Simulation summary

* cubic HfIr3(110)/rhombohedral CuAlO2(01-12) junction: r2SCAN+rVV10 (remark: this method failed a lab check: work of separation) work of separation 1.83 J/m²
* LuPd4 intermetallic in I4/m: HSE06 elastic constant C33 179.6 GPa, elastic constant C44 55.16 GPa, Poisson's ratio (Hill average) 0.361, longitudinal speed of sound in a polycrystal 4.047 km/s, transverse speed of sound in a polycrystal 1.886 km/s, elastic Debye temperature 247.8 K
* La7GeBi2N2 in I4/mmm: r2SCAN+rVV10 shear modulus 33.5 GPa, Young's modulus 85.8 GPa, Poisson ratio 0.28, density 7.42 g/cm³, hydrostatic bulk modulus 65.0 GPa, universal anisotropy index 0.41
* LaSc(AsO4)2 in P-3m1: r2SCAN electrons per atom (filled shells, As 4s) 0.5, band centre from the valence band top (filled shells, As 4s) -7.96 eV, electrons per atom (filled shells, As 4p) 1.1, band centre from the valence band top (filled shells, As 4p) -4.40 eV, electrons per atom (filled shells, O 2p) 4.9, band centre from the valence band top (filled shells, O 2p) -2.05 eV